DFT results

Task: estimate the r²SCAN+rVV10 shifted to the HSE06 gap result for Cs2Pd3USe6 (space group Fmmm).
Answer: refractive index na at 589 nm 2.98, RI at 589 nm (along b) 2.71 and refractive index at 589 nm for light polarized along c 2.87

Task: estimate the r²SCAN shifted to the HSE06 gap result for NaLi2AsS4 (space group I-42m).
Answer: real part of the refractive index at 589 nm with the electric field perpendicular to c 2.21 and refractive index at 589 nm for light polarized along c 2.16

Task: estimate the r²SCAN shifted to the HSE06 gap result for RbLiU2S5 (space group I4/mcm).
Answer: real part of the refractive index at 589 nm with the electric field perpendicular to c 2.89 and refractive index at 589 nm for light polarized along c 2.46

Task: estimate the r²SCAN+rVV10 shifted to the HSE06 gap result for CH3O3 (space group P21/c).
Answer: RI at 589 nm (along b) 1.50, RI at 589 nm (vibration direction 41° from a) 1.57 and 589 nm refractive index for polarization 27° off the c-axis 1.65

Q: What does r²SCAN+rVV10 shifted to the HSE06 gap give for C14H14S2 (space group P21/c)?
A: The RI at 589 nm (along b) is 1.69, the index of refraction for 589 nm light polarized perpendicular to the bc-plane is 1.90 and the refractive index at 589 nm for light polarized along c is 2.14.

Q: What does r²SCAN shifted to the HSE06 gap give for Li3Mg2NbO6 (space group Fddd)?
A: The refractive index na at 589 nm is 1.94, the RI at 589 nm (along b) is 1.96 and the refractive index at 589 nm for light polarized along c is 1.94.

Q: What does r²SCAN+rVV10 shifted to the HSE06 gap give for C13H18N2O3Sn (space group P-1)?
A: The RI at 589 nm (vibration direction 48° from a) is 1.65, the RI at 589 nm (vibration direction 45° from a) is 1.91 and the 589 nm refractive index for polarization 17° off the c-axis is 2.21.

Task: estimate the r²SCAN+rVV10 shifted to the HSE06 gap result for K2Tl2PbCl6 (space group C2/m).
Answer: RI at 589 nm (vibration direction 28° from a) 1.88, RI at 589 nm (along b) 1.92 and 589 nm refractive index for polarization 47° off the c-axis 1.93

Task: estimate the r²SCAN+U+rVV10 shifted to the HSE06 gap result for AgCrF6 (space group P-1).
Answer: real part of the refractive index at 589 nm with the electric field 4° off the b axis 2.07, 589 nm refractive index for polarization 43° off the c-axis 2.15 and RI at 589 nm (vibration direction 58° from a) 2.34

Q: What does r²SCAN shifted to the HSE06 gap give for SrAg2P4O12 (space group P4/nbm)?
A: The real part of the refractive index at 589 nm with the electric field perpendicular to c is 1.67 and the refractive index at 589 nm for light polarized along c is 1.69.

Task: estimate the r²SCAN shifted to the HSE06 gap with spin–orbit coupling result for KPb2ScCl8 (space group P2/m).
Answer: 589 nm refractive index for polarization 35° off the c-axis 1.92, RI at 589 nm (vibration direction 36° from a) 1.97 and RI at 589 nm (along b) 1.97

Q: What does r²SCAN shifted to the HSE06 gap give for BaPd(NO2)4·H2O (space group P21/c)?
A: The 589 nm refractive index for polarization 6° off the c-axis is 1.84, the refractive index n for 589 nm light polarised nearly normal to the b–c plane is 1.84 and the RI at 589 nm (along b) is 1.92.

Task: estimate the r²SCAN+rVV10 shifted to the HSE06 gap result for KTl2NbO4 (space group Pmn21).
Answer: refractive index na at 589 nm 2.11, RI at 589 nm (along b) 2.09 and refractive index at 589 nm for light polarized along c 2.16

Q: What does r²SCAN shifted to the HSE06 gap give for Cs2Li2CdF6 (space group C2/m)?
A: The refractive index na at 589 nm is 1.49, the RI at 589 nm (along b) is 1.49 and the refractive index n for 589 nm light polarised normal to (001) is 1.50.

Task: estimate the r²SCAN shifted to the HSE06 gap result for CaZn2Ti2O7 (space group Imm2).
Answer: refractive index na at 589 nm 2.14, RI at 589 nm (along b) 2.06 and refractive index at 589 nm for light polarized along c 2.06

Q: What does r²SCAN shifted to the HSE06 gap give for YRhNpO6 (space group P-31c)?
A: The real part of the refractive index at 589 nm with the electric field perpendicular to c is 2.63 and the refractive index at 589 nm for light polarized along c is 2.26.